Computed values

LaY2Ga4 (space group Immm) by r²SCAN → interband ε2 (0.5 eV) 33, interband ε2 (0.75 eV) 30, interband ε2 (1 eV) 22, interband ε2 (1.25 eV) 21, interband ε2 (1.5 eV) 24, interband ε2 (2 eV) 13
Ca2Ir3ZnGa4 (space group P-4m2) by r²SCAN → interband ε2 (3 eV) 11, interband ε2 (5 eV) 5.4
tetragonal TaPd14Cu (space group P4/mmm, No. 123) by r²SCAN → interband ε2 (0.5 eV) 93, interband ε2 (0.75 eV) 77, interband ε2 (1 eV) 57, interband ε2 (1.25 eV) 46, interband ε2 (1.5 eV) 32, interband ε2 (2 eV) 22
Ta2Pd4Pt (space group C2/m) by r²SCAN → interband ε2 (3 eV) 26, interband ε2 (5 eV) 11
La4RhIn3 (space group P4/mmm) by r²SCAN → interband ε2 (0.5 eV) 64, interband ε2 (0.75 eV) 50, interband ε2 (1 eV) 34, interband ε2 (1.25 eV) 25, interband ε2 (1.5 eV) 23, interband ε2 (2 eV) 22
monoclinic La3Si3Cl2 (space group C2/m, No. 12) by r2SCAN+rVV10 → interband ε2 (0.5 eV) 15, interband ε2 (0.75 eV) 14, interband ε2 (1 eV) 9.2, interband ε2 (1.25 eV) 10, interband ε2 (1.5 eV) 9.3, interband ε2 (2 eV) 12
tetragonal La3HfPd12 (space group P4/mmm, No. 123) by r²SCAN → interband ε2 (0.5 eV) 24, interband ε2 (0.75 eV) 7.8, interband ε2 (1 eV) 3.4, interband ε2 (1.25 eV) 2.7, interband ε2 (1.5 eV) 2.8, interband ε2 (2 eV) 22
orthorhombic TmAu3 (space group Pmmn, No. 59) by r²SCAN → interband ε2 (0.5 eV) 66, interband ε2 (0.75 eV) 68, interband ε2 (1 eV) 34, interband ε2 (1.25 eV) 24, interband ε2 (1.5 eV) 18, interband ε2 (2 eV) 15
Mg5TiPd6 (space group Cmmm) by r²SCAN → interband ε2 (3 eV) 9.4, interband ε2 (5 eV) 4.9
tetragonal La2RhGa10 (space group I4/mmm, No. 139) by r²SCAN → interband ε2 (3 eV) 17, interband ε2 (5 eV) 8.3
orthorhombic Nd2Co3Al9 (space group Cmcm, No. 63) by r²SCAN → interband ε2 (0.5 eV) 39, interband ε2 (0.75 eV) 15, interband ε2 (1 eV) 12, interband ε2 (1.25 eV) 18, interband ε2 (1.5 eV) 22, interband ε2 (2 eV) 23
tetragonal LaNiAgP2 (space group P4/nmm, No. 129) by r²SCAN → interband ε2 (0.5 eV) 38, interband ε2 (0.75 eV) 23, interband ε2 (1 eV) 18, interband ε2 (1.25 eV) 18, interband ε2 (1.5 eV) 15, interband ε2 (2 eV) 13
cubic Ca2PdCu (space group Fm-3m, No. 225) by r²SCAN → interband ε2 (3 eV) 4.6, interband ε2 (5 eV) 4.0
monoclinic Sc6SnAs2S3 (space group C2/m, No. 12) by r²SCAN → interband ε2 (3 eV) 8.3, interband ε2 (5 eV) 7.7
hexagonal CaLaNi2Sb2 (space group P63/mmc, No. 194) by r²SCAN → interband ε2 (3 eV) 7.5, interband ε2 (5 eV) 8.9
hexagonal IrNb3S6 (space group P6322, No. 182) by r²SCAN → interband ε2 (3 eV) 9.0, interband ε2 (5 eV) 11